{"compound": "ScAsO3", "space_group": "Pnma", "method": "r2SCAN, harmonic, at constant volume", "harmonic heat capacity CV at 298 K (r2SCAN) [J/(mol K)]": 98.5}
{"compound": "Al1 B1 Sc3", "space_group": "Pm-3m", "method": "r2SCAN, harmonic, at constant volume", "harmonic heat capacity CV at 298 K (r2SCAN) [J/(mol K)]": 109.5}
{"compound": "Cd7 S1 Te6", "space_group": "R3m", "method": "r2SCAN, harmonic, at constant volume", "harmonic heat capacity CV at 298 K (r2SCAN) [J/(mol K)]": 340}
{"compound": "Li1 Rh31", "space_group": "Pm-3m", "system": "element: Li", "method": "r2SCAN, harmonic, at constant volume", "harmonic heat capacity CV at 298 K (r2SCAN) [J/(mol K)]": 746}